Crystal, Symmetry, System, Method, Remark, Highest-frequency Γ mode without LO–TO splitting [cm-1], measured
In5AuY3, "P-62m, #189", -, DFT (PBEsol), without LO-TO splitting, 168, -
SrO4Br2, "Ccce, #68", -, vdW-DF-cx, doubtful: it relaxed to a cell whose proportions differ from the given one's by over 8%; without LO-TO splitting, 677, -
Os2Ca2Ge2C, "C2/m, #12", -, DFT (r2SCAN), without LO-TO splitting, 935, -
Sn3NiCu2, "Cmmm, #65", -, DFT (PBEsol), without LO-TO splitting, 211, -
argutite (GeO2), -, +6.75% [001]/[110] shear strain, DFT (r2SCAN), without LO-TO splitting, 860, "unstrained GeO2 (rutile, P42/mnm): highest zone-centre phonon 870 cm⁻¹ (single crystal, B2g, Raman)"
Li4Ga3Si3O12Br, P-43n, -, DFT (r2SCAN), without LO-TO splitting, 1022, -
Mg2CdSe3, "Immm, #71", -, DFT (r2SCAN), without LO-TO splitting, 232, -
GaRh7, "Fm-3m, #225", uniaxial strain ε = +1.6% along [001], PET-MAD-S 1.6 (machine-learned potential), without LO-TO splitting, 267, -
CdAuCuGeS3Te, "P1, #1", external pressure of 2 GPa, hybrid DFT (HSE06), without LO-TO splitting, 383, -
HfPdGa2, P4/mmm, -, DFT (PBEsol), without LO-TO splitting, 217, -
Sm2ZnAl, P4/mmm, -, PET-OMat-S (machine-learned potential), without LO-TO splitting, 215, -
AuBe5-type Ni5U, -, -, DFT (r2SCAN), without LO-TO splitting, 407, -